With r2SCANh, we obtain for BaGa2Ge2O8 in P21/c a volume of the conventional unit cell (52 atoms) of 815.9 Å³.

Calculations on CdZn2Sc2O6 in R3m with MACE-MPA-0+D3(BJ) (machine-learned potential) yield a volume of the conventional unit cell (hexagonal axes, Z = 3) of 429.8 Å³.

With r2SCAN, we obtain for tetragonal GaAgFe in P4/nmm a unit cell volume (6 atoms) of 87.00 Å³.

Calculations on orthorhombic Zn3Tl2S4 in Ibam with r2SCAN+rVV10 yield a volume of the unit cell of 805.7 Å³, a number of atoms in the cell of 36 and a volume per atom of 22.38 Å³.

Calculations on monoclinic Sn3Ge3Se2S2Te2 in Cm with PET-OMat-S (machine-learned potential) yield a volume of the unit cell of 646.0 Å³ and a number of formula units Z of 2.

Calculations on Ag3Al5 in Amm2 with BEEF-vdW yield a cell volume V of 273.8 Å³ and a number of atoms in the cell of 16.

Calculations on Ga5AsSb4 in I-4m2 with r2SCAN yield a cell volume of 551.4 Å³ and a number of formula units Z of 2.

With PET-OMAD-S (machine-learned potential), we obtain for monoclinic NiPdSi2 in P21 a unit cell volume of 101.1 Å³ and a number of formula units Z of 2.

Calculations on cubic Cr4NbHf in F-43m with r2SCAN yield a volume of the unit cell (Z = 4) of 340.1 Å³.

Calculations on tetragonal GeNbTe in P4/nmm with r2SCAN+rVV10 yield a unit cell volume (6 atoms) of 131.4 Å³ and a volume per atom of 21.90 Å³.

Calculations on orthorhombic TaAgCs2Te4 in Fddd with PBE yield a unit-cell volume of 2782 Å³, a number of formula units Z of 8 and a volume per atom of 43.47 Å³.

With WC, we obtain for rhombohedral InKI2 in R3m a unit cell volume (hexagonal axes) of 493.7 Å³, a number of atoms in the cell of 12 and a volume per atom of 41.14 Å³.

Calculations on alpha-As with rev-vdW-DF2 yield a volume of the unit cell (hexagonal axes, 6 atoms) of 131.7 Å³.

Calculations on monoclinic Pt3Pd3FeMn in P2/m with PBEsol yield a volume of the unit cell of 114.1 Å³ and a number of formula units Z of 1.

With r2SCAN, we obtain for triclinic ZrBiBa2O6 in P-1 a cell volume (Z = 1) of 157.4 Å³.

Calculations on In5As2Sb3 in Imm2 with r2SCAN yield a cell volume of 648.2 Å³ and a number of formula units Z of 2.

With r2SCAN, we obtain for tetragonal VBa3Se5 in I4/mcm a unit-cell volume of 1106 Å³, a number of atoms in the cell of 36 and a volume per atom of 30.72 Å³.

With rev-vdW-DF2, we obtain for trigonal Bi4GeTe7 in P-3m1 a cell volume of 400.2 Å³ and a number of atoms in the cell of 12.

Calculations on orthorhombic SnRh2La in Cmcm with PBE yield a unit-cell volume of 335.5 Å³ and a number of atoms in the cell of 16.

Calculations on cubic Nb4Mn3NaO12 in Im-3 with r2SCAN yield a unit cell volume (40 atoms) of 459.2 Å³.

With SCAN, we obtain for tetragonal PtCaSi in P4/nmm a volume of the unit cell (Z = 2) of 120.8 Å³.

With r2SCAN+rVV10, we obtain for tetragonal Zn4CdSe5 in I-4 a unit-cell volume of 469.8 Å³ and a number of formula units Z of 2.

Calculations on trigonal NiPd in P3m1 with SevenNet-l3i5 (machine-learned potential) yield a unit-cell volume (Z = 2) of 54.34 Å³.

With r2SCAN, we obtain for YRhP in I41md a cell volume (12 atoms) of 221.7 Å³.

Calculations on monoclinic ReCaO3 in P21/m with r2SCAN yield a unit cell volume of 224.4 Å³ and a number of atoms in the cell of 20.

Calculations on triclinic V9Sc7O24 in P1 with r2SCAN+U yield a unit-cell volume of 442.0 Å³ and a number of atoms in the cell of 40.

With revPBE+D3, we obtain for orthorhombic CrAg2O4 in Pnma (remark: D3 may have made this false) a volume of the unit cell of 390.6 Å³, a number of atoms in the cell of 28 and a volume per atom of 13.95 Å³.

With r2SCAN+rVV10, we obtain for monoclinic RhNaI4 in P2/c a cell volume of 397.7 Å³, a number of formula units Z of 2 and a volume per atom of 33.14 Å³.

Calculations on cubic CoZr2 in Fd-3m with r2SCAN yield a cell volume of 1788 Å³, a number of atoms in the cell of 96 and a volume per atom of 18.62 Å³.

Calculations on tetragonal Cr2WTaN2 in P4mm with PET-OMat-S (machine-learned potential) yield a unit cell volume (6 atoms) of 66.02 Å³.

Calculations on orthorhombic Ni3PtCo3Fe in Pmm2 with EAM (force field) yield a volume of the conventional unit cell (8 atoms) of 90.74 Å³.

With r2SCAN+rVV10, we obtain for hexagonal MgSrS2 in P63mc a cell volume V of 205.1 Å³ and a number of atoms in the cell of 8.